Simulation summary

Tl4PbSe3 [P4/ncc] by r2SCAN+rVV10 -> effective mass of electrons in the (001) plane 0.28 mₑ, m$_e$*[001] 0.11 mₑ
C18H20Cd2N10O12 [P-1] by r2SCAN+rVV10 -> conduction-band effective mass along the [110] axis 22 mₑ
BaCoO2Br [Cmcm] by r2SCAN+U -> m$_e$*[001] 0.85 mₑ, a-axis electron effective mass 4.0 mₑ
C$_5$H$_{12}$CuN$_2$O$_4$ [P$\bar{1}$, no. 2] by r2SCAN+rVV10 -> electron effective mass at 2° from [1$\bar{1}$$\bar{1}$] 21 mₑ
Ba2MnV2O8(OH) [P21/m] by r2SCAN+U -> effective electron mass in the b direction 2.1 mₑ, electron m* at 3° relative to the c axis 46 mₑ
C$_6$H$_{12}$O$_4$S [P2$_1$, no. 4] by r2SCAN+rVV10 -> electron m* at 15° relative to the c axis 1.1 mₑ, effective electron mass in the b direction 1.5 mₑ, conduction-band effective mass 15° off the bc-plane normal 3.1 mₑ
Cs2Rb3Br3F2 [I4/mmm] by r2SCAN+rVV10 -> effective mass of electrons in the (001) plane 0.42 mₑ, m$_e$*[001] 0.63 mₑ
HgNp2Br8 [C2/m] by r2SCAN+rVV10 -> effective electron mass in the b direction 3.8 mₑ, m$_e$* (11° from c*) 17 mₑ